Simulation summary

[PET-OMAD-S (machine-learned potential)] double perovskite Ba2MgWO6 [Fm-3m]: aggregate compressional wave velocity VP = 5.676 km/s, shear sound speed (polycrystalline) = 3.293 km/s, ΘD (elastic) = 460.2 K
[r²SCAN+rVV10] SnInCu2Se4 [No. 121]: worst-axis ρ0λ = 79.7 ×10⁻¹⁶ Ω m²
[r²SCAN + SOC] Ti7Ca2O16 [No. 148], holes: Seebeck coefficient α for a doping density of 1e+18/cm³ at 600 K = 766 μV K⁻¹, Seebeck coefficient α for a doping density of 1e+19/cm³ at 600 K = 567 μV K⁻¹, Seebeck coefficient α for a doping density of 1e+20/cm³ at 600 K = 370 μV K⁻¹, Seebeck coefficient α for a doping density of 1e+21/cm³ at 600 K = 186 μV K⁻¹
[LDA] PdCd2 [P-3m1]: volume = 18 Å^3/atom